| crystal | space group | case | functional | remark | result |
|---|---|---|---|---|---|
| BaSiAs2 | I-42d | - | r2SCAN and r2SCAN+rVV10 | - | maximum polar-mode LO frequency ωLO 408 1/cm |
| post-spinel NaMn2O4 | - | - | r2SCAN+U | - | d(log moment)/d(log volume) 0.13; bulk modulus 110 GPa |
| LaAgTeS | R-3m | - | r2SCAN+rVV10 | - | Bader volume averaged over Ag sites 22.9 Å3; Bader volume averaged over La sites 21.9 Å3; Bader volume averaged over Te sites 36.5 Å3; Bader volume averaged over S sites 29.6 Å3 |
| Pd6ZnAl3 | P21/m | - | DFT-r2SCAN | - | Pd–Al nearest-neighbor distance 2.49 angstrom; Pd–Zn nearest-neighbor distance 2.52 angstrom |
| LaPdSi | P21/c | - | DFT-r2SCAN | - | occupation n_3p per Si atom 2.9; silicon 3p band centre (filled states only, Fermi level at zero) -2.58 eV |
| junction between In0.5Al0.0625Ga0.4375As0.875Sb0.125 and In0.75Al0.25P0.9375Sb0.0625, pseudomorphic on InP(001) | - | - | HSE06+SOC | - | conduction band offset Ec(In0.75Al0.25P0.9375Sb0.0625) − Ec(In0.5Al0.0625Ga0.4375As0.875Sb0.125) 0.469 eV; valence band offset Ev(In0.5Al0.0625Ga0.4375As0.875Sb0.125) − Ev(In0.75Al0.25P0.9375Sb0.0625) 0.461 eV; calculated bandgap of In0.5Al0.0625Ga0.4375As0.875Sb0.125 0.605 eV; calculated bandgap of In0.75Al0.25P0.9375Sb0.0625 1.535 eV |
| Ge2W | I4/mmm | - | HISS | - | calculated band gap 0.00 eV |
| Sr3V(BO3)3 | R-3 | - | r2SCAN+U | - | fully spin-polarised energy range at the top of the valence band 1.56 eV; opposite-spin conduction band edge above the CBM 1.23 eV |
| LaPt3Al6 | P21/m | - | DFT-r2SCAN | - | ωp 3.79 eV; rms electron group velocity at EF 5.33 ×10⁵ m/s; product of resistivity and mean free path 19.6 ×10⁻¹⁶ Ω m²; min. plasma freq. 2.11 eV; highest plasma frequency ωp in any direction 5.22 eV; resistivity × MFP along the best axis 10.3 ×10⁻¹⁶ Ω m² |
| In3Pd–a-HfO2 interface | - | - | DFT-r2SCAN | a learned potential made the glass; this method failed a lab check: effective work function on HfO₂ | effective work function of the metal on the dielectric 4.065 eV |
| Bi2Ti5O4 | I4/mmm | - | DFT-r2SCAN | - | cell volume per atom 16.3 Å3/atom |
| Ce2(CN2)NCl | Cmmm | - | DFT-r2SCAN | - | energy above the hull (EAH) 0.0 meV/atom; energy of cohesion 6.01 eV/atom; crystallographic density Dx 5.01 g/cm³ |
| MgHf2 | I4/mmm | - | DFT-r2SCAN | - | reflectance (λ = 450 nm) 53 %; reflectance (λ = 550 nm) 57 %; reflectance (λ = 633 nm) 56 %; reflectance (λ = 650 nm) 56 % |
| Zn2SnO4 | Cmmm | point defect Al_Zn, in the growth that favours it most | r2SCAN with HSE06 band edges | further charges may be stable | formation energy (charge +1, Fermi level at VBM) -2.09 eV |
| Sc4CS2 | Cmmm | - | DFT-r2SCAN | - | occupation n_3d per Sc atom 1.9; scandium 3d band centre (filled states only, Fermi level at zero) -2.68 eV; occupation n_2p per C atom 3.5; carbon 2p band centre (filled states only, Fermi level at zero) -2.59 eV; occupation n_3p per S atom 4.7; sulfur 3p band centre (filled states only, Fermi level at zero) -5.38 eV |
| BaCa3O12 | C2 | - | DFT (LDA) | - | harmonic mean of the directional hole effective masses 2.477 m₀ |